PBEsol run on rhombohedral Cl6GeLiNaPb (R3) finished: unit cell volume (hexagonal axes) = 758.2 Å³, number of atoms in the cell = 30
r2SCAN+rVV10 run on monoclinic Sc3Se4 (C2/m) finished: unit cell volume (14 atoms) = 315.8 Å³
r2SCAN run on ScRh3Ir2 (R-3m) finished: unit cell volume (hexagonal axes) = 522.4 Å³, number of atoms in the cell = 36
WC run on tetragonal F2NbTe (P4/mmm) finished: unit cell volume = 88.52 Å³, number of formula units Z = 1, volume per atom = 22.13 Å³
PET-OMat-S (machine-learned potential) run on orthorhombic Al2Ga2In3P7 (Imm2) finished: unit cell volume (28 atoms) = 645.7 Å³
optB88-vdW run on orthorhombic RuW3 (Immm) finished: unit cell volume (8 atoms) = 125.5 Å³
r2SCAN run on tetragonal As2BaCu3GeMn2 (P4mm) finished: unit cell volume (9 atoms) = 163.3 Å³
PBE run on hexagonal Ni12P7V2 (P-6) finished: unit cell volume (Z = 1) = 238.1 Å³
r2SCAN run on RuZrWN2 (R3m) finished: unit cell volume (hexagonal axes) = 181.3 Å³, number of atoms in the cell = 15
PBE run on monoclinic GeRu2Si (P2_1) finished: unit cell volume = 111.7 Å³, number of formula units Z = 2, volume per atom = 13.97 Å³
vdW-DF3-opt2 run on rhombohedral titanium disulfide (R-3m) finished: unit cell volume (hexagonal axes, Z = 3) = 174.5 Å³
r2SCAN run on CaTa2O3(PO4)2 (C2/c) finished: unit cell volume (Z = 4) = 842.2 Å³, volume per atom = 13.16 Å³
r2SCAN run on orthorhombic AgMg4Y (Pmma) finished: unit cell volume (Z = 2) = 278.6 Å³, volume per atom = 23.22 Å³
r2SCAN run on JBW zeolite silica finished: unit cell volume = 316.3 Å³, number of atoms in the cell = 18
PET-OMat-S (machine-learned potential) run on Ti3Ni2Zn (P4/mmm) finished: unit cell volume (6 atoms) = 85.41 Å³
PBEsol run on tetragonal lithium oxide (P4_2/mnm) finished: unit cell volume = 56.36 Å³, number of atoms in the cell = 6, volume per atom = 9.394 Å³
PBEsol run on tetragonal AlN2Sc (P-4m2) finished: unit cell volume (4 atoms) = 49.22 Å³
rVV10 run on triclinic Te6TiZr (P-1) finished: unit cell volume = 472.9 Å³, number of formula units Z = 2
PBEsol run on tetragonal Fe2Mn4Ni3Pt (P4mm) finished: unit cell volume (10 atoms) = 114.1 Å³
PBE run on SrZnAsF (P4/nmm) finished: unit cell volume (Z = 2) = 157.4 Å³
PBE run on trigonal Ag2AuIn (P3m1) finished: unit cell volume (Z = 1) = 77.77 Å³, volume per atom = 19.44 Å³
revTPSS run on InAl2P2As (I-4m2) finished: unit cell volume (12 atoms) = 276.2 Å³
vdW-DF-cx run on terbium iron garnet (Tb3Fe5O12) finished: unit cell volume = 1864 Å³, number of atoms in the cell = 160, volume per atom = 11.65 Å³
rev-vdW-DF2 run on monoclinic F6GeK2Sn (Pm) finished: unit cell volume (10 atoms) = 193.3 Å³